zinc-blende AlP, -0.5% equibiaxial strain in (001) by r²SCAN => volume per atom 20.4 Å³ per atom